DFT results

Q: What does SevenNet-0 (machine-learned potential) give for Na2Cu4S3 in C2/m?
A: The cell volume V is 600.9 Å³ and the number of atoms in the cell is 36.

Task: estimate the PBE result for YVB4 in Pbam, orthorhombic.
Answer: cell volume V 240.5 Å³ and number of formula units Z 4

Q: What does MACE-MPA-0 (machine-learned potential) give for Ca2VO4 in I4/mmm, tetragonal?
A: The cell volume V (14 atoms) is 174.3 Å³.

Q: What does r²SCAN+D3(BJ)-ATM give for Ca3PF3 in P21/m?
A: The cell volume V is 284.9 Å³ and the number of formula units Z is 2.

Q: What does PET-MAD-S 1.6 (machine-learned potential) give for Au2In2Bi in Cmc21, orthorhombic?
A: The cell volume V is 477.4 Å³ and the number of atoms in the cell is 20.

Q: What does r2SCAN give for ZnSnO2 in C2/m, monoclinic?
A: The cell volume V is 488.6 Å³ and the number of formula units Z is 8.

Task: estimate the r²SCAN-L result for LaPdP in P-6m2, hexagonal.
Answer: cell volume V (Z = 1) 63.67 Å³ and volume per atom 21.22 Å³

Task: estimate the SevenNet-0 (machine-learned potential) result for BaHSeI in P63mc, hexagonal.
Answer: cell volume V 297.5 Å³, number of atoms in the cell 8 and volume per atom 37.19 Å³

Q: What does r2SCAN give for Sr4Ag in Fdd2, orthorhombic?
A: The cell volume V (40 atoms) is 1984 Å³ and the volume per atom is 49.59 Å³.

Task: estimate the vdW-DF-cx result for α-GeTe.
Answer: cell volume V (hexagonal axes) 159.8 Å³, number of atoms in the cell 6 and volume per atom 26.64 Å³

Task: estimate the r2SCAN result for Fe7O12 in R3, rhombohedral.
Answer: cell volume V (hexagonal axes, 57 atoms) 579.1 Å³

Q: What does r2SCAN give for inverse Heusler Ti2FeGa in F-43m, cubic?
A: The cell volume V (16 atoms) is 220.1 Å³ and the volume per atom is 13.76 Å³.

Q: What does r2SCAN give for WMo in Cmmm, orthorhombic?
A: The cell volume V is 63.12 Å³ and the number of formula units Z is 2.

Task: estimate the SevenNet-0 (machine-learned potential) result for NbNi2Fe in P4/mmm.
Answer: cell volume V 53.11 Å³ and number of formula units Z 1

Q: What does r2SCAN give for Ba2AuIn7 in P-4m2, tetragonal?
A: The cell volume V (10 atoms) is 291.6 Å³.

Q: What does PBEsol give for Sc3AlN4 in R-3m, rhombohedral?
A: The cell volume V (hexagonal axes) is 251.4 Å³ and the number of formula units Z is 3.

Q: What does PET-OMat-S (machine-learned potential) give for PbFe2SnO6 in R3, rhombohedral?
A: The cell volume V (hexagonal axes) is 377.0 Å³ and the number of formula units Z is 3.

Task: estimate the r2SCAN result for Sr6ZnAl in Fmmm, orthorhombic.
Answer: cell volume V 1366 Å³ and number of atoms in the cell 32

Q: What does r²SCAN+rVV10 give for Rb7K2Pt2C4I5 in P21/m?
A: The cell volume V is 1478 Å³ and the number of formula units Z is 2.

Task: estimate the r²SCAN+rVV10 result for SmAgTe2 in Pnma, orthorhombic.
Answer: cell volume V (Z = 4) 458.2 Å³

Task: estimate the r2SCAN result for Fe6Ge2Si in P-62m.
Answer: cell volume V (Z = 1) 109.4 Å³ and volume per atom 12.15 Å³

Task: estimate the optB86b-vdW result for GaSiTe in R-3m.
Answer: cell volume V (hexagonal axes, 18 atoms) 485.8 Å³

Task: estimate the PBEsol result for RhCo3Pt in R3m, rhombohedral.
Answer: cell volume V (hexagonal axes) 184.4 Å³, number of atoms in the cell 15 and volume per atom 12.29 Å³

Task: estimate the MACE-MPA-0 (machine-learned potential) result for NaBiRu2O6 in P4mm.
Answer: cell volume V 127.5 Å³ and number of atoms in the cell 10